Calculated properties

With r²SCAN, we obtain for Y₃Pd₂Au (Cmmm, No. 65) an interband contribution to ε2 at 0.5 eV of 33, an interband contribution to ε2 at 0.75 eV of 11, an interband contribution to ε2 at 1 eV of 8.0, an interband contribution to ε2 at 1.25 eV of 8.2, an interband contribution to ε2 at 1.5 eV of 7.0 and an interband contribution to ε2 at 2 eV of 7.7.
Calculations on the Ca₂RhNbO₆ (101̄) surface (P2₁/c, No. 14) (top layer 2 O, then O, from the bulk band edges) with HSE06 yield a surface ionization potential (IP) of 5.83 eV.
Calculations on Y₂Ir₃Ge₄ (Cmce, No. 64) with r²SCAN yield an average QTAIM atomic volume of Y of 14.6 Å^3, an average QTAIM atomic volume of Ir of 21.0 Å^3 and an average QTAIM atomic volume of Ge of 16.1 Å^3.
Calculations on Ba₃Ca (Cmmm, No. 65) with PET-OMat-S (machine-learned potential) yield an enthalpy of formation of 0.03 eV/atom.